Computed values

Compound	Symmetry	System	Method	Remark	Result
L12 scandium trialuminide	-	n-type conduction	r²SCAN with spin–orbit coupling	The undoped crystal's own electrons and holes change the coefficient by 10 μV/K or more up to 10²⁰ per cm³ at 300 K, up to 10²¹ at 600 K and up to 10²¹ at 900 K, and the second set's often at heavier doping and lower temperature too. Those values, of which some even have their sign reversed, hang on the overlap, and on giving electrons and holes the same relaxation time. r2SCAN can close a real gap. HSE06 gives these bands no gap	Seebeck coefficient at 300 K (doping 1e+18 per cm³) 1 μV/K; Seebeck coefficient at 300 K (doping 1e+19 per cm³) 1 μV/K; Seebeck coefficient at 300 K (doping 1e+20 per cm³) 1 μV/K; Seebeck coefficient at 300 K (doping 1e+21 per cm³) 1 μV/K
La3Pt2NiZn3	P-62m	neutral Pt-on-Zn antisite, 27-atom cell, from the pure elements	r2SCAN meta-GGA	-	formation energy -0.99 eV